First-principles data

| crystal | space group | theory | result |
|---|---|---|---|
| Ti4Ta2Sn3C3 | C2/c | r2SCAN | resistivity times mean free path along worst axis 29.7 ×10⁻¹⁶ Ω m² |
| ordered Sn0.5Ge0.5Te | R3m | Boltzmann equation in r2SCAN+rVV10 | share of the lattice thermal conductivity that is tunnelling between modes at 300 K by the Boltzmann equation in r2SCAN 7.72 %; ratio of the best direction's lattice thermal conductivity to the worst's at 300 K by the Boltzmann equation in r2SCAN 1.38; lattice thermal conductivity in its worst direction at 300 K by the Boltzmann equation in r2SCAN 1.43 W/(m K); mean width of the phonons, as a share of their frequency, at 300 K by the Boltzmann equation in r2SCAN 2.83 %; mean lattice thermal conductivity at 300 K by the Boltzmann equation in r2SCAN 1.79 W/(m K) |
| TlCuF4 | I4/mcm | HSE06 | sizes of the largest moments within atomic spheres (Cu) 0.79 μB; sizes of the largest moments within atomic spheres (Tl) 0.12 μB |
| KNpGeBr6 | P-31c | r2SCAN+U | site moments (Np) 3.78 μB |